Computed values

formula & space group & theory & formation energy [eV/atom] \\
\hline
HfTaCoNi & Amm2 & SevenNet-0 (machine-learned potential) & -0.4 \\